DFT results

Mg5FeO6 [C2/m]
functional: r2SCAN+U
average Bader charge of Mg: 1.75 e
average Bader charge of Fe: 1.39 e
average Bader charge of O: -1.69 e

AuInSnS3 [Cmcm], holes
functional: r2SCAN + spin-orbit coupling
remark: The undoped crystal's own electrons and holes change the coefficient by 10 μV/K or more up to 10¹⁸ per cm³ at 900 K, and the second set's often at heavier doping and lower temperature too. Those values hang on the gap, and on giving electrons and holes the same relaxation time. r2SCAN usually makes a gap too narrow. HSE06 gives these bands a gap of 1.26 eV
highest power factor normalised by the relaxation time at 600 K: 15 ×10¹⁰ W/(m K² s)
highest power factor normalised by the relaxation time at 900 K: 28 ×10¹⁰ W/(m K² s)

Cd3Se2S [Cc], interstitial S
functional: r2SCAN+rVV10 with HSE06 band edges
number of unpaired electrons in the +1 charge state: 1
number of unpaired electrons in the 0 charge state: 0.00

Pd₆InSb₂ [P6̄2m]
functional: DFT-r2SCAN
colour parameter L*: 81
CIE a*: 0.00
CIELAB yellow-blue coordinate b*: 8
chroma (C*ab): 8

Pt₉ZnSn₂ [P4/mmm], neutral antisite zinc on the platinum sublattice (Zn_{Pt}) (site 3 of 4), 24-atom cell
functional: DFT-PBEsol
near-Fermi-level density of states (DOS, window half-width ≈ 0.4 eV): 0.435 states/eV per atom

Sr₃AsN [Pnma]
functional: DFT-HSE06
high-frequency dielectric constant ε∞: 6.74
index of refraction: 2.60
refractive index anisotropy (Δn): 0.032
reflectivity below the band gap: 0.197
electronic dipole polarizability: 20.4 Å³ per formula unit

cubic IrP₃(110)/cubic Si(100), coincidence cell 3
functional: r2SCAN+rVV10
work per unit area to separate the interface into two free surfaces: 2.58 J/m2
shortest distance across the interface: 2.21 Å
interface dipole: -0.212 eV

ZnSe [R3m]
functional: DFT-r2SCAN
mean force-constant self-term for Zn: 100 N/m
mean force-constant self-term for Se: 138 N/m

CaIn2As2 [R-3m], (10-11) surface, ending in half a plane of Ca over As, from the bulk band edges
functional: r2SCAN+rVV10
surface EA: 2.75 eV

CaTiO₃/KTaO₃ interface on a (001) SrTiO₃ substrate
functional: a dielectric-dependent hybrid + spin-orbit coupling
remark: this method failed a lab check: barrier for electrons
conduction band lineup (second layer measured from the first layer): -0.227 eV

alpha-quartz SiO₂ [P3₂21], zirconium-for-silicon substitution neighboring a silicon vacancy (Zr_{Si}–V_{Si})
functional: PBE0
remark: Zr_Si–v_Si(-2) can rearrange into a lower defect; Zr_Si–v_Si(-2) may not be converged; Zr_Si–v_Si can rearrange into a lower defect
double acceptor level (-1/-2) above Ev: 6.32 eV

1L-MoSeS/1L-PtTeS
functional: r2SCAN+rVV10 with HSE06 band edges
conduction band lineup (top layer measured from the bottom layer): 0.841 eV

SrHfGe₂O₇ [C2]
functional: DFT-HSE06
high-frequency dielectric constant ε∞: 3.22
index of refraction: 1.79
refractive index anisotropy (Δn): 0.042
reflectivity below the band gap: 0.081
electronic dipole polarizability: 15.4 Å³ per formula unit

LiNbOsAl [F4̄3m]
functional: DFT-r2SCAN
wavelength of the dip in R(λ): 580 nm
reflectivity at the dip wavelength: 47 %

MgMo2O5 [Cmcm], at 600 K
functional: r2SCAN+U
phonon thermal conductivity: 3.4 W m-1 K-1
κL (isotopically pure): 3.4 W m-1 K-1
κph with boundary scattering for 100 nm grains: 2.8 W m-1 K-1
thermal diffusivity α (lattice only): 1.1 mm²/s
ρc_v: 3.04 MJ/(m³ K)
anharmonic linewidth/frequency (heat-capacity-weighted, %): 7.0

Ta3W [Pm-3n]
functional: DFT-r2SCAN
rigidity modulus: 32.4 GPa
tensile modulus: 92.8 GPa
Poisson's coefficient ν: 0.43
density ρ: 17 g cm⁻³
inverse volume compressibility: 228 GPa
universal elastic anisotropy index: 1.2

ScZn2Si [P4/mmm]
functional: DFT-r2SCAN
cell volume per atom: 15.7 A^3/atom

VW [P4/nmm]
functional: DFT-PBEsol
300 K lattice-scattering resistivity in the basal plane: 7.137 uOhm cm
ρph(300 K) along c: 7.010 uOhm cm
electron-phonon coupling constant λ: 0.366
electron mean free path λ (300 K): 9.688 nm

Ba₂TiS₂Te₂ [I4/mmm], on the lattice of Ba2ZrS2Te2
functional: DFT-PBEsol
near-Fermi-level density of states (DOS, window half-width ≈ 0.2 eV): 0.280 states/eV per atom

SrZn2In [Pmma]
functional: DFT-r2SCAN
plasma energy: 5.58 eV
Fermi-surface rms average of vF: 8.17 ×10⁵ m/s
ρλ: 13.7 ×10⁻¹⁶ Ω m²
lowest plasma frequency ωp: 5.36 eV
ωp,max: 5.77 eV
resistivity × MFP along the best axis: 13.3 ×10⁻¹⁶ Ω m²

Y₃Pd₂Ga [P4/mmm]
functional: DFT-r2SCAN
300 K lattice-scattering resistivity in the basal plane: 20.20 uOhm cm
electron-phonon coupling constant λ: 0.412
electron mean free path λ (300 K): 6.123 nm

CH₄As₂O [P4̄2₁m], at 3 GPa
functional: HSE06+D3(BJ)
theoretical bandgap energy: 1.48 eV

Z phase (TaCrN)
functional: DFT-r2SCAN
ΔHf: -0.81 eV atom⁻¹

RbK2Mg2Cl7 [I4/mmm]
functional: r2SCAN+rVV10
me* in the ab plane: 0.40 m0
electron effective mass along the c axis: 0.60 m0

Hf₃GeC₂(0001) surface [P6₃/mmc]
functional: DFT-r2SCAN
surface energy γ: 2.36 J/m2

LaCuTe₂ [P2₁/c]
functional: DFT-HSE06
theoretical Eg^dir: 1.21 eV
theoretical band gap with SOC: 0.96 eV

SrGa2Si2 [Pnma], no spin
functional: DFT-r2SCAN
theoretical bandgap energy: 0.00 eV

BaSrGa2Si2 [P-3m1]
functional: DFT-r2SCAN
interband imaginary permittivity ε″ at 0.5 eV: 7.1
interband imaginary permittivity ε″ at 0.75 eV: 10
interband imaginary permittivity ε″ at 1 eV: 11
interband imaginary permittivity ε″ at 1.25 eV: 7.5
interband imaginary permittivity ε″ at 1.5 eV: 5.7
interband imaginary permittivity ε″ at 2 eV: 9.2

LiSrWF₈ [I4̄]
functional: r2SCAN+U
W 5d orbital occupancy per atom: 2.9
W 5d-band center vs. VBM (occupied states): -5.21 eV
F 2p orbital occupancy per atom: 5.6
F 2p-band center vs. VBM (occupied states): -4.16 eV

Rb3Y3HfSe8 [R-3m]
functional: r2SCAN+rVV10
electric field gradient Vzz at Rb: -5.78 ×10²¹ V/m²
asymmetry parameter of the electric field gradient at Rb: 0.35
abs(CQ) for Rb: 18.7 MHz
highest pure quadrupole resonance frequency of rubidium: 9.51 MHz
electric field gradient Vzz at Y: 1.88 ×10²¹ V/m²
asymmetry parameter of the electric field gradient at Y: 0.37

β-Ga₂O₃ [C2/m], carbon-for-oxygen substitution neighboring a zinc-for-gallium substitution (C_{O}–Zn_{Ga})
functional: PBE0
E_bind (C_{O}⁺⁴ + Zn_{Ga}⁻¹ → (C_{O}-Zn_{Ga})⁺³, positive if bound): 2.27 eV
E_bind (C_{O}⁺¹ + Zn_{Ga}⁻¹ → (C_{O}-Zn_{Ga})⁰, positive if bound): 0.77 eV
E_bind (C_{O}⁰ + Zn_{Ga}⁻¹ → (C_{O}-Zn_{Ga})⁻¹, positive if bound): -0.38 eV
E_bind (C_{O}⁻¹ + Zn_{Ga}⁻¹ → (C_{O}-Zn_{Ga})⁻², positive if bound): -0.81 eV

C26H22CuN4O10 [P-1]
functional: r2SCAN+rVV10
electron effective mass along a: 12 m0